{"formula": "henmilite (Ca₂Cu[B(OH)₄]₂(OH)₄)", "sg": "No. 2", "xc": "hybrid DFT (HSE06)", "computed Eg^dir [eV]": 4.40}
{"formula": "zinc-blende MnTe", "case": "(111) facet", "xc": "DFT (r2SCAN)", "remark": "may be polar", "surface energy σ [J m-2]": 0.5}